{"compound": "Pd2CsAs2", "space_group": "C2/m", "method": "r2SCAN+rVV10", "cell volume per atom [Å³ per atom]": 25.9}
{"compound": "tetragonal TiPbO3", "space_group": "P4mm", "system": "+1% equibiaxial strain in (001)", "method": "DFT (PBE)", "hole effective mass (harmonic mean over directions) [mₑ]": 0.460}
{"compound": "RhI2Br", "space_group": "C2/m", "method": "r2SCAN+D4", "average electron effective mass [mₑ]": 1.09}
{"compound": "Ag2HCl", "space_group": "R-3m", "method": "DFT (PBE)", "hole effective mass (harmonic mean over directions) [mₑ]": 0.118}